With r2SCAN meta-GGA, we obtain for CdSbO2Cl in P21/m a volume of the conventional unit cell (10 atoms) of 181.5 Å³.
Calculations on Hf6RuGa2 in P-62m with r2SCAN meta-GGA yield a volume of the unit cell of 176.1 Å³ and a number of formula units Z of 1.
With SevenNet-0 (machine-learned potential), we obtain for Mg4ZnO5 in R-3m a cell volume V (hexagonal axes) of 292.6 Å³ and a number of formula units Z of 3.
Calculations on α-NiS with PET-OMat-S (machine-learned potential) yield a unit cell volume of 53.32 Å³ and a number of atoms in the cell of 4.